First-principles data

ordered Zn0.8Cd0.2S0.6Se0.4 (Immm)
functional: r2SCAN
remark: doubtful: the cell and its end members may not have kept one structure
energy of mixing from Cd5S3Se2 and Zn5S3Se2 in the Immm structure: 17.02 meV/atom